Calculated properties

- I-42m Zr3GeO8(001) on Fm-3m Cu(100): r2SCAN+rVV10 (remark: an idealized interface; this method failed its lab check) inverse interface capacitance (electronic and ionic response) 0.9 m²/F, extra SiO₂-equivalent thickness with electronic and lattice screening 0.3 angstrom